Computed values

DFT-r2SCAN predicts that CaPt3Si2 (space group C2/m) has a heat of formation of -1.0 eV atom⁻¹.
DFT-r2SCAN predicts that Co2PdP (space group Cmcm) has a zz component of the Co electric-field-gradient tensor in its principal axis system of 2.70 ×10²¹ V/m², an EFG asymmetry parameter η at the Co site of 0.30, an abs(CQ) for Co of 27.4 MHz, a highest zero-field quadrupole resonance frequency of the Co nuclei of 5.83 MHz, a zz component of the P electric-field-gradient tensor in its principal axis system of 2.38 ×10²¹ V/m² and an EFG asymmetry parameter η at the P site of 0.98.
r2SCAN+rVV10 predicts that rock-salt plutonium arsenide has a C11 of 183 GPa, a C12 of 10.5 GPa and a C44 of 30.1 GPa.
r2SCAN+SOC predicts that a (100)-oriented Ti2Se surface (space group C2/m) (20.6 Å thick layer) has a density of states within about 0.2 eV of the Fermi energy of 0.888 states/eV per atom.
DFT-PBEsol predicts that Ti3Ir2AlO (space group Fd-3m) has a density of 10.22 g/cm^3, an energy relative to the most stable decomposition products of -28 meV/atom and a DOS(EF) of 0.41 per eV per atom.
DFT-r2SCAN gives triclinic La2W2O9 an electronic contribution to the dielectric constant of 4.54, a lowest optical phonon frequency at Γ of 64 cm^-1 and a maximum phonon frequency ω_max at Γ (with NAC) of 921 cm^-1.
DFT-HSE06 predicts that a Se_N center (next to 3 Al and 1 Ga) in In2Ga3Al2N7 (space group Cm) (sublattice concentration 1/21) has a theoretical widest DOS gap near the Fermi level EF of 2.006 eV and a theoretical energy separation between the highest filled and lowest empty states of 0.000 eV.
DFT-r2SCAN gives Zn2Mn2GeO8 (space group C2/m) (temperature: 300) (remark: without scattering by spins) a r2SCAN Boltzmann-transport lattice thermal conductivity κl along the best-conducting direction at 300 K of 15.87 W/(m·K), an isotopically pure average lattice thermal conductivity at 300 K (r2SCAN, BTE) of 12.84 W/(m·K), a lattice contribution to the thermal conductivity along a at 300 K (Boltzmann transport, r2SCAN functional) of 10.15 W/(m·K), a r2SCAN lattice thermal conductivity κL in the b direction at 300 K from the phonon Boltzmann equation of 12.11 W/(m·K) and a phonon thermal conductivity along the c axis at 300 K from r2SCAN Boltzmann transport calculations of 15.84 W/(m·K).
r2SCAN+rVV10 gives CsCeMnSe3 (space group Cmcm) a largest on-site spin moment (sphere-integrated) of 4.17 μ_B and a total energy of the lowest non-AM ordering minus that of the lowest AM ordering of -12 meV per magnetic atom.
r2SCAN+rVV10 gives Ho2CrO2S4 (space group Immm) a density of 5.22 g/cm^3 and an energy relative to the most stable decomposition products of 273 meV/atom.
DFT-r2SCAN predicts that Ca3Mg4Pd4 (space group Immm) has an imaginary part of the interband dielectric function at 0.5 eV of 82, an imaginary part of the interband dielectric function at 0.75 eV of 47, an imaginary part of the interband dielectric function at 1 eV of 38, an imaginary part of the interband dielectric function at 1.25 eV of 30, an imaginary part of the interband dielectric function at 1.5 eV of 18 and an imaginary part of the interband dielectric function at 2 eV of 9.4.
DFT-r2SCAN gives Al4P3Sb (space group R3m) a minimum optical phonon frequency ω_min at the Γ point (imaginary modes negative) of 59.02 cm^-1, an average lattice thermal conductivity at 300 K of 34.50 W/(m·K), a lattice thermal conductivity perpendicular to the c axis at 300 K of 44.72 W/(m·K) and a mean phonon thermal conductivity κph at 300 K, excluding phonon-isotope scattering of 34.87 W/(m·K).
PBEsol with spin–orbit coupling gives Zr2SbP (space group P63/mmc) a ħω_p,a of 2.4 eV and a plasma energy along the c axis of 2.0 eV.
DFT-r2SCAN gives ScMg3Pd12 (space group P4/mmm) a mean Sc Bader volume of 9.8 Å³, a mean Mg Bader volume of 5.4 Å³ and a mean Pd Bader volume of 18.3 Å³.
r2SCAN+U gives orthorhombic copper(II) tantalate (space group Pmmm) an E_hull of 0.0 meV/atom, a density of 8.13 g/cm^3 and a formation energy with SOC of -2.666 eV atom⁻¹.
r2SCAN+rVV10 gives Fm-3m SrF2(110) on I-42d CuGaTe2(110) a work of separation W_sep of 0.584 J/m^2, a d_min (film–substrate) of 1.93 angstrom and an interfacial dipole of -1.84 eV.